Simulation summary

NbWMo4 in Cmmm by r²SCAN → unscreened free-electron (Drude) plasma energy 7.29 eV, unscreened plasma energy (minimum over polarisation directions) 7.23 eV, lowest plasmon energy ħω_pl 10.95 eV, −ε′/ε″ (633 nm) 0.05, solar absorptance at zero transmittance 34 %, T_vis of a 10 nm film 16 %
GePTa2 in Pc by HISS+SOC → atomic volume 16.4 Å³ per atom
I2PtTe in P21/m by r2SCAN+rVV10 → atomic volume 30.5 Å³ per atom
Hf12N7Ti in R-3 by PBEsol → density 13.07 g/cc, decomposition energy (negative if stable) 96 meV/atom, DOS at the Fermi level 0.58 per eV per atom
GeHfO4 in Cmmm, (001) in-plane biaxial strain of +1% by PBEsol → strain energy 2.423 meV/atom, avg. in-plane stress (+ = tension) 3.808 GPa
Bi2ILaO8 in Cmmm by r²SCAN → effective mass of electrons 0.87 m0
R-3m RbNdS2(10-14) on Fm-3m Rb2S(111) by r2SCAN+rVV10 with HSE06 band edges (remark: 4f levels left out) → valence-band edge of RbNdS2 above that of Rb2S -0.22 eV, conduction-band edge of RbNdS2 above that of Rb2S -0.11 eV
Al2SnO5 in Cmcm by r²SCAN → electron Fröhlich coupling constant 2.10, binding energy of the electron polaron 154 meV, polaron mass for electrons 0.62 m0, average longitudinal optical (LO) phonon energy 71 meV
AgCaCdO3 in P-1 by r²SCAN → compression modulus 110 GPa
Pd in contact with AlAs(001) by r2SCAN with HSE06 band edges (remark: this method failed a lab check: a barrier's change between two contacts on one III–V crystal; this method failed a lab check: a barrier's change between two nitrides or other such compounds on Si or Ge) → barrier height Φ_Bn 0.972 eV, barrier height Φ_Bp 1.02 eV; vs lab value: Pd on AlAs: Schottky barrier for electrons = 1 eV (300 K, n-type, highest reported value)
Mo12NiSi3 in Pmmm by r²SCAN → real dielectric function ε_1(633 nm) 2.4, absorptive part ε_2 of the complex permittivity for 633 nm light 36
C6H4FeN3O4S in P-1 by r2SCAN+rVV10 → shortest C–H bond length 1.08 Å, shortest O–N bond length 1.16 Å, shortest C–C distance 1.39 Å, shortest Fe–N bond length 1.65 Å, shortest C–S bond length 1.78 Å